Calculated properties

We ran r2SCAN + spin-orbit coupling on Sn2Cd2SbP3 in No. 5 (remark: The undoped crystal's own electrons and holes change the coefficient by 10 μV/K or more up to 10¹⁸ per cm³ at 600 K and up to 10¹⁹ at 900 K, and the second set's often at heavier doping and lower temperature too. Those values, of which some even have their sign reversed, hang on the gap, and on giving electrons and holes the same relaxation time. r2SCAN usually makes a gap too narrow. HSE06 gives these bands a gap of 0.79 eV) and found that its undoped Seebeck coefficient (best conducting, 300 K) is -496 μV/K, its undoped Seebeck coefficient (best conducting, 600 K) is -261 μV/K, its undoped Seebeck coefficient (best conducting, 900 K) is -166 μV/K, its undoped Seebeck coefficient (second, 300 K) is -565 μV/K, its undoped Seebeck coefficient (second, 600 K) is -272 μV/K and its undoped Seebeck coefficient (second, 900 K) is -175 μV/K. When CdSnSb2 in I-42d is calculated with r2SCAN + spin-orbit coupling (remark: The undoped crystal's own electrons and holes change the coefficient by 10 μV/K or more up to 10¹⁹ per cm³ at 300 K, up to 10¹⁹ at 600 K and up to 10²⁰ at 900 K, and the second set's often at heavier doping and lower temperature too. Those values, of which some even have their sign reversed, hang on the gap, and on giving electrons and holes the same relaxation time. r2SCAN usually makes a gap too narrow), the undoped Seebeck coefficient (300 K) is -69 μV/K, the undoped Seebeck coefficient (600 K) is -87 μV/K and the undoped Seebeck coefficient (900 K) is -113 μV/K. We ran HSE06 + spin-orbit coupling on kiddcreekite WSnCu6S8 and found that its undoped Seebeck coefficient (900 K) is -181 μV/K.